Simulation summary

With HSE06 with spin–orbit coupling, we obtain for free holes in GaTaO4 in C2/m (remark: The holes are so heavy that they may hop rather than move in bands, which the calculation assumes) a Seebeck coefficient (1e+18 cm⁻³ doping, 900 K) of 898 μV K⁻¹, a Seebeck coefficient (1e+19 cm⁻³ doping, 900 K) of 700 μV K⁻¹, a Seebeck coefficient (1e+20 cm⁻³ doping, 900 K) of 502 μV K⁻¹ and a Seebeck coefficient (1e+21 cm⁻³ doping, 900 K) of 304 μV K⁻¹.

With HSE06 with spin–orbit coupling, we obtain for holes in Ca3Mg2Cu2As4 in P-3m1 a Seebeck coefficient (1e+18 cm⁻³ doping, 900 K) of 440 μV K⁻¹, a Seebeck coefficient (1e+19 cm⁻³ doping, 900 K) of 339 μV K⁻¹ and a Seebeck coefficient (1e+20 cm⁻³ doping, 900 K) of 157 μV K⁻¹.

With r2SCAN with spin–orbit coupling, we obtain for mobile electrons in La2P3N7 in C2/c a Seebeck coefficient (1e+18 cm⁻³ doping, 900 K) of -780 μV K⁻¹, a Seebeck coefficient (1e+19 cm⁻³ doping, 900 K) of -582 μV K⁻¹, a Seebeck coefficient (1e+20 cm⁻³ doping, 900 K) of -385 μV K⁻¹ and a Seebeck coefficient (1e+21 cm⁻³ doping, 900 K) of -195 μV K⁻¹.

With HSE06 with spin–orbit coupling, we obtain for free holes in BaYCuS3 in Cmcm a Seebeck coefficient (1e+18 cm⁻³ doping, 900 K) of 713 μV K⁻¹, a Seebeck coefficient (1e+19 cm⁻³ doping, 900 K) of 515 μV K⁻¹, a Seebeck coefficient (1e+20 cm⁻³ doping, 900 K) of 321 μV K⁻¹ and a Seebeck coefficient (1e+21 cm⁻³ doping, 900 K) of 146 μV K⁻¹.

With r2SCAN with spin–orbit coupling, we obtain for holes in Rb2CrO4 in Pnma (remark: The holes are so heavy that they may hop rather than move in bands, which the calculation assumes) a Seebeck coefficient (1e+18 cm⁻³ doping, 900 K) of 880 μV K⁻¹, a Seebeck coefficient (1e+19 cm⁻³ doping, 900 K) of 681 μV K⁻¹, a Seebeck coefficient (1e+20 cm⁻³ doping, 900 K) of 483 μV K⁻¹ and a Seebeck coefficient (1e+21 cm⁻³ doping, 900 K) of 284 μV K⁻¹.

Calculations on free holes in Na2CdCl4 in Pbam with r2SCAN with spin–orbit coupling yield a Seebeck coefficient (1e+18 cm⁻³ doping, 900 K) of 850 μV K⁻¹, a Seebeck coefficient (1e+19 cm⁻³ doping, 900 K) of 652 μV K⁻¹, a Seebeck coefficient (1e+20 cm⁻³ doping, 900 K) of 453 μV K⁻¹ and a Seebeck coefficient (1e+21 cm⁻³ doping, 900 K) of 255 μV K⁻¹.

With HSE06 with spin–orbit coupling, we obtain for mobile electrons in SnSe3 in P2_1/m a Seebeck coefficient (1e+18 cm⁻³ doping, 900 K) of 21 μV K⁻¹, a Seebeck coefficient (1e+19 cm⁻³ doping, 900 K) of 20 μV K⁻¹, a Seebeck coefficient (1e+20 cm⁻³ doping, 900 K) of 13 μV K⁻¹ and a Seebeck coefficient (1e+21 cm⁻³ doping, 900 K) of -50 μV K⁻¹.

With r2SCAN with spin–orbit coupling, we obtain for free holes in SnAs4Se7 in P-3m1 (remark: The undoped crystal's own electrons and holes change the coefficient by 10 μV/K or more up to 10¹⁸ per cm³ at 300 K, up to 10¹⁹ at 600 K and up to 10²⁰ at 900 K, and the second set's often at heavier doping and lower temperature too. Those values, of which some even have their sign reversed, hang on the gap, and on giving electrons and holes the same relaxation time. r2SCAN usually makes a gap too narrow. HSE06 gives these bands a gap of 0.42 eV) a Seebeck coefficient (1e+20 cm⁻³ doping, 900 K) of 250 μV K⁻¹ and a Seebeck coefficient (1e+21 cm⁻³ doping, 900 K) of 124 μV K⁻¹.

With HSE06 with spin–orbit coupling, we obtain for free holes in BaSr3Ti4O12 in I4mm a Seebeck coefficient (1e+18 cm⁻³ doping, 900 K) of 811 μV K⁻¹, a Seebeck coefficient (1e+19 cm⁻³ doping, 900 K) of 613 μV K⁻¹, a Seebeck coefficient (1e+20 cm⁻³ doping, 900 K) of 416 μV K⁻¹ and a Seebeck coefficient (1e+21 cm⁻³ doping, 900 K) of 227 μV K⁻¹.

Calculations on mobile electrons in Ba3ZnNb2O9 in P-3m1 with HSE06 with spin–orbit coupling yield a Seebeck coefficient (1e+18 cm⁻³ doping, 900 K) of -766 μV K⁻¹, a Seebeck coefficient (1e+19 cm⁻³ doping, 900 K) of -568 μV K⁻¹, a Seebeck coefficient (1e+20 cm⁻³ doping, 900 K) of -374 μV K⁻¹ and a Seebeck coefficient (1e+21 cm⁻³ doping, 900 K) of -195 μV K⁻¹.

With HSE06 with spin–orbit coupling, we obtain for mobile electrons in Ag3Sc3TiS8 in R-3m a Seebeck coefficient (1e+18 cm⁻³ doping, 900 K) of -803 μV K⁻¹, a Seebeck coefficient (1e+19 cm⁻³ doping, 900 K) of -607 μV K⁻¹, a Seebeck coefficient (1e+20 cm⁻³ doping, 900 K) of -408 μV K⁻¹ and a Seebeck coefficient (1e+21 cm⁻³ doping, 900 K) of -209 μV K⁻¹.

Calculations on mobile electrons in SrMgF4 in Cmcm with HSE06 with spin–orbit coupling yield a Seebeck coefficient (1e+18 cm⁻³ doping, 900 K) of -565 μV K⁻¹, a Seebeck coefficient (1e+19 cm⁻³ doping, 900 K) of -368 μV K⁻¹ and a Seebeck coefficient (1e+20 cm⁻³ doping, 900 K) of -181 μV K⁻¹.